Computed values

| Compound | Symmetry | Method | Result |
|---|---|---|---|
| CaZn2GaSi | I-4m2 | r²SCAN | unit cell volume (Z = 2) 182.2 Å³ |
| MnBeZn2O4 | I-42m, #121 | r²SCAN | unit cell volume 169.2 Å³; number of atoms in the cell 16 |
| HfNi3 | Pmmn, #59 | HSE06 | unit cell volume (8 atoms) 101.7 Å³; volume per atom 12.72 Å³ |
| YScB2O6 | R-3, #148 | PBE | unit cell volume (hexagonal axes, 30 atoms) 333.2 Å³; volume per atom 11.11 Å³ |
| La4Ni7Sn8 | P-42m | r²SCAN | unit cell volume (19 atoms) 403.8 Å³; volume per atom 21.25 Å³ |
| zinc-blende BeSe | F-43m | PET-MAD-S 1.6 (machine-learned potential) | unit cell volume 137.7 Å³; number of atoms in the cell 8; volume per atom 17.21 Å³ |
| CdZnSSe | R3m, #160 | LDA | unit cell volume (hexagonal axes) 540.8 Å³; number of formula units Z 6 |
| Ag2MnSnSe4 | I-42m, #121 | r²SCAN | unit cell volume (Z = 2) 432.8 Å³ |